{"formula": "Na4Li8Sn3Sb", "sg": "#221", "xc": "r2SCAN, from the optical spectrum", "plasma energy of the free electrons [eV]": 3.75}
{"formula": "Y4Ni2Ag5", "sg": "P2/m", "xc": "DFT-r2SCAN", "elastic constant (C11) [GPa]": 120, "elastic constant (C12) [GPa]": 55.1, "elastic constant (C13) [GPa]": 62.0, "elastic constant (C22) [GPa]": 90.6, "elastic constant (C23) [GPa]": 69.7, "elastic constant (C33) [GPa]": 94.2}
{"formula": "RuSi7Ge8", "sg": "#8", "case": "short dopant–dopant distance", "xc": "DFT-PBEsol", "remark": "doubtful", "interaction energy of the pair (negative for attraction) [eV]": 0.257}
{"formula": "AgCoInF6", "sg": "#163", "xc": "r2SCAN+U", "field gradient Vzz (In) [×10²¹ V/m²]": 6.32, "field gradient's asymmetry (In)": 0.00, "quadrupole coupling size (In) [MHz]": 118, "highest NQR line (In) [MHz]": 19.7, "field gradient Vzz (F) [×10²¹ V/m²]": -7.39, "field gradient's asymmetry (F)": 0.60}
{"formula": "MgRh2TiO6", "sg": "Pc", "xc": "r2SCAN+U", "magnetic moment [μB per atom]": 0.00}
{"formula": "CaPt2Zn4", "sg": "#136", "xc": "DFT-r2SCAN", "interband ε2 (0.5 eV)": 27, "interband ε2 (0.75 eV)": 31, "interband ε2 (1 eV)": 37, "interband ε2 (1.25 eV)": 21, "interband ε2 (1.5 eV)": 16, "interband ε2 (2 eV)": 17}
{"formula": "SrCaSe2", "sg": "P4/nmm", "case": "Mn on Ca's site", "xc": "r2SCAN+rVV10 with HSE06 band edges", "zero phonon line (electron capture at charge +1) [eV]": 2.69}
{"formula": "Cu2MoS4", "sg": "#111", "case": "conduction-band electrons", "xc": "r2SCAN with spin–orbit coupling", "remark": "The undoped crystal's own electrons and holes change the coefficient by 10 μV/K or more up to 10¹⁸ per cm³ at 900 K, and the second set's often at heavier doping and lower temperature too. Those values hang on the gap, and on giving electrons and holes the same relaxation time. r2SCAN usually makes a gap too narrow. HSE06 gives these bands a gap of 1.82 eV", "highest power factor over relaxation time (with a coefficient of at least 100 microvolt per K, 300 K) [×10¹⁰ W/(m K² s)]": 13}
{"formula": "Y2O2Se", "sg": "#164", "case": "-3% [11-20] uniaxial strain", "xc": "GLLB-SC", "theoretical smallest direct gap [eV]": 4.113}
{"formula": "W2Ru5Ir", "sg": "#38", "case": "193Ir Mössbauer spectrum", "xc": "DFT-r2SCAN", "isomer shift against Ir metal (Ir) [mm/s]": 1.18}
{"formula": "MoReSe4", "case": "isolated sheet, uniaxially strained by +1% along a shortest lattice vector", "xc": "DFT-PBEsol", "density of states within about 0.2 eV of the Fermi level [states/eV per atom]": 0.456, "energy relative to the unstrained cell [meV/atom]": 0.943, "uniaxial stress, positive in tension [N/m]": 0.922}
{"formula": "Mo2IrRh", "sg": "#123", "case": "(001) in-plane biaxial strain of +1.6%", "xc": "r2SCAN-L", "density of states within about 0.2 eV of the Fermi level [states/eV per atom]": 0.544, "mean Fermi velocity [10⁵ m/s]": 6.621, "energy relative to the unstrained cell [meV/atom]": 10.40, "mean in-plane stress, positive in tension [GPa]": 7.615}